Calculated properties

At the HSE06 level, BaSr2FeSn2O9 (P-3m1) (remark: doubtful: the cell and its end members may not have kept one structure) shows an energy of mixing from Sr3FeSn2O9 and Ba3FeSn2O9 in the P-3m1 structure of 0.969 meV/atom.